First-principles data

1. Si in place of Ga at the interface of Au(001) on β-Ga2O3(100), 2.83×10¹⁴ per cm²: DFT (r2SCAN) (remark: the Fermi level reaches a band edge; a lone dopant may differ; an idealized interface; this method failed its lab check on Si and Ge) Schottky barrier height change for electrons relative to the clean interface -0.25 eV
2. interfacial Cu interstitial, NiGe(001) on Ge(001), 1.03×10¹⁴ atoms/cm²: DFT (r2SCAN) (remark: another sort of site lies lower; the Fermi level reaches a band edge; an idealized interface; this method failed its lab check) Schottky barrier height change for electrons relative to the clean interface -0.02 eV
3. H interstitial at the Pt(001)/GaN(0001) interface, 1.42×10¹⁴ atoms/cm²: hybrid DFT (HSE06) (remark: a coarse k-mesh; a lone dopant may differ; an idealized interface; the same calculation in r2SCAN failed its lab check on Si and Ge) Schottky barrier height change for electrons relative to the clean interface -0.02 eV
4. indium replacing silicon at the interface between Ti<sub>5</sub>Si<sub>3</sub>(0001) and Si(111), 1.95×10¹⁴ atoms/cm²: hybrid DFT (HSE06) (remark: another sort of site lies lower; an idealized interface; the same calculation in r2SCAN failed its lab check) Schottky barrier height change for electrons relative to the clean interface 0.01 eV